We ran DFT (PBEsol) on Pt₃Co₇Fe₂ (space group Cm) and found that its unit-cell volume is 286.2 Å³ and its number of formula units Z is 2.

We ran r2SCAN+rVV10 on AuCu₂AsS₄ (space group I-42m) and found that its unit-cell volume is 304.6 Å³ and its number of formula units Z is 2.

We ran DFT (PBEsol) on MgZn3O4 (space group P-43m) and found that its unit-cell volume (8 atoms) is 94.41 Å³ and its volume per atom is 11.80 Å³.

We ran DFT (r2SCAN) on PuCrZnO₆ (space group P-31c) and found that its unit-cell volume (18 atoms) is 204.1 Å³ and its volume per atom is 11.34 Å³.

We ran DFT (r2SCAN) on NaLa2NbO6 (space group R3) and found that its unit-cell volume (hexagonal axes, Z = 3) is 422.7 Å³.

We ran r2SCAN+rVV10 on Nb₄FeSe₈ (space group P6₃/mmc) and found that its unit-cell volume is 529.4 Å³, its number of formula units Z is 2 and its volume per atom is 20.36 Å³.

We ran vdW-DF-C09 on ZrSe₂Br₂ (space group C2/m) and found that its unit-cell volume (20 atoms) is 517.9 Å³.

When TiCdCu₂SeS₃ (space group Cm) is calculated with DFT (r2SCAN), the unit-cell volume (16 atoms) is 333.3 Å³.

When Al₄PAs₃ (space group P3m1) is calculated with DFT-LDA, the unit-cell volume is 173.8 Å³, the number of formula units Z is 1 and the volume per atom is 21.72 Å³.

We ran SevenNet-l3i5 (machine-learned potential) on Ti₂ZrPb₃O₉ (space group P4/mmm) and found that its unit-cell volume is 200.9 Å³ and its number of atoms in the cell is 15.

When B1 RbI is calculated with DFT (PBEsol), the unit-cell volume (8 atoms) is 387.8 Å³.

We ran DFT (r2SCAN) on Mo₆WCo (space group C2/m) (remark: not the ground state) and found that its unit-cell volume is 243.6 Å³ and its number of atoms in the cell is 16.

When Pt₂PdCoN (space group P4/mmm) is calculated with hybrid DFT (HSE06) (remark: doubtful), the unit-cell volume is 66.86 Å³ and the number of atoms in the cell is 5.

When Nb₂Fe₂La₅Si₂N₇ (space group I4/mmm) is calculated with DFT (r2SCAN), the unit-cell volume is 594.4 Å³ and the number of formula units Z is 2.

When Ta₁₂Ca₇SiO₃₈ (space group R3) is calculated with DFT (r2SCAN), the unit-cell volume (hexagonal axes) is 2408 Å³ and the number of atoms in the cell is 174.

We ran DFT (PBEsol) on PtPdRh₈ (space group P4/m) and found that its unit-cell volume is 137.5 Å³ and its number of atoms in the cell is 10.

When Co₄PtHf (space group F-43m) is calculated with SevenNet-0 (machine-learned potential), the unit-cell volume (24 atoms) is 313.6 Å³.

When double perovskite ZrLa₂MgO₆ is calculated with MACE-MPA-0 (machine-learned potential), the unit-cell volume is 272.6 Å³, the number of formula units Z is 2 and the volume per atom is 13.63 Å³.

When Ni₂Pt₃Mn₃ (space group P4mm) is calculated with SevenNet-0 (machine-learned potential) (remark: not the ground state), the unit-cell volume is 108.1 Å³ and the number of formula units Z is 1.

We ran r2SCAN+U on FeMnF₅ (space group C2/c) and found that its unit-cell volume (Z = 4) is 369.0 Å³.

When Pt₃Ti₂LiAs₃ (space group Imm2) is calculated with DFT (r2SCAN), the unit-cell volume is 315.2 Å³ and the number of atoms in the cell is 18.

We ran OFR2 on WPtCu (space group I4mm) and found that its unit-cell volume is 84.17 Å³ and its number of atoms in the cell is 6.

When PdPtAuIn (space group F-43m) is calculated with DFT (r2SCAN), the unit-cell volume (16 atoms) is 269.1 Å³.

We ran hybrid DFT (HSE06) on Pb4CdSnSe6 (space group P-3m1) and found that its unit-cell volume is 334.5 Å³, its number of atoms in the cell is 12 and its volume per atom is 27.88 Å³.

We ran DFT-LDA on GeB (space group Iba2) and found that its unit-cell volume is 201.9 Å³ and its number of atoms in the cell is 16.

When Pb₈S₂Se₃Te₃ (space group Pmm2) is calculated with DFT-LDA, the unit-cell volume is 458.7 Å³ and the number of formula units Z is 1.

We ran DFT (r2SCAN) on HgMg₅Cd₆S₆Te₆ (space group P31m) and found that its unit-cell volume is 704.3 Å³ and its number of atoms in the cell is 24.

When K2HgSe2 (space group Ibam) is calculated with r2SCAN+rVV10, the unit-cell volume (Z = 4) is 637.6 Å³.

We ran PET-OMat-S (machine-learned potential) on AlAs (space group Pa-3) and found that its unit-cell volume (16 atoms) is 346.2 Å³.

When K5Sb2Br (space group I4/mcm) is calculated with r2SCAN+rVV10, the unit-cell volume is 1177 Å³, the number of formula units Z is 4 and the volume per atom is 36.79 Å³.

We ran DFT-LDA on Ag2AlBSe4 (space group I-4) and found that its unit-cell volume (Z = 2) is 330.2 Å³ and its volume per atom is 20.64 Å³.

When SrPd3Si2 (space group C2/m) is calculated with DFT (r2SCAN), the unit-cell volume is 437.8 Å³, the number of formula units Z is 4 and the volume per atom is 18.24 Å³.